[r2SCAN] SnIn12Ca3 (P4/mmm, #123): colour CIELAB (L*) = 94, colour CIELAB (a*) = 0.00, colour CIELAB (b*) = 2, colour CIELAB (C*) = 2
[r2SCAN+rVV10] CaSrSeS (R3m, #160): volume = 26.5 Å³ per atom
[r2SCAN+rVV10] Ba3P2S8 (R-3m): electron density of states mass = 0.43 m_e, effective density of conduction states at 300 K = 7.2e+18 per cm³, distance to the next conduction band = 0.20 eV, hole mass = 1.7 m_e, hole density of states mass = 4.0 m_e, effective density of valence states at 300 K = 2e+20 per cm³
[r2SCAN+rVV10] YbIF (P-62m, #189): energy above hull = 319 meV/atom, cohesive energy = 4.16 eV/atom, density = 5.42 g/cm³, formation energy with spin-orbit coupling = -2.589 eV/atom
[r2SCAN+rVV10] TmEr3Na4Se8 (R-3m, #166): electron density of states mass = 1.2 m_e, effective density of conduction states at 300 K = 3.3e+19 per cm³, distance to the next conduction band = 0.00 eV, hole mass = 0.71 m_e, hole density of states mass = 1.4 m_e, effective density of valence states at 300 K = 4.3e+19 per cm³
[r2SCAN] Pd6PtRh (P4/mmm, #123), Va_Pd^{0} (next to 8 Pd and 4 Pt), 32-atom cell: mean outward shift of the defect site's first shell of neighbours = -0.049 Å, largest shift of a host atom = 0.062 Å
[r2SCAN] RaGe6N8 (Imm2, #44): elastic constant (C11) = 227 GPa, elastic constant (C12) = 80.7 GPa, elastic constant (C13) = 68.3 GPa, elastic constant (C22) = 258 GPa, elastic constant (C23) = 63.4 GPa, elastic constant (C33) = 296 GPa
[PBEsol] VNi6Si (P4/mmm) (remark: doubtful: the average over energy may be far from the value at the Fermi level itself, and can even change the other way): density of states within about 0.4 eV of the Fermi level = 0.842 states/eV per atom
[r2SCAN+rVV10 with HSE06 band edges] MgPSe3/ZrNI van der Waals heterostructure (remark: this method failed a lab check: barrier for holes): hole barrier from the lower sheet into the upper = 1.21 eV
[r2SCAN] columbite Nb2MgO6: elastic constant (C44) = 79.3 GPa, elastic constant (C55) = 98.5 GPa, elastic constant (C66) = 69.6 GPa
[r2SCAN with spin–orbit coupling] FeC6O4Cl2·3H2O (C2/c, #15): orbital moments (spins along [1 0 0.22], Fe) = 0.044 μB, orbital moments (spins along b, Fe) = 0.038 μB
[r2SCAN+rVV10] non-crystalline Se-Sb-Ge (27 at.% Sb and 20 at.% Ge, balance Se) (remark: a learned potential made the glass; this method failed its lab check; its conductivities tend to be low): Allen-Feldman thermal conductivity at 300 K = 0.155 W/(m K), thermal diffusivity at 300 K = 0.116 mm²/s